PBEsol, quasi-harmonic to first order, at constant pressure, with the electrons' part, if any predicts that Cd3 Li4 Pd1 (#139) has a heat capacity at constant pressure at 300 K by PBEsol of 192.8 J/(mol K).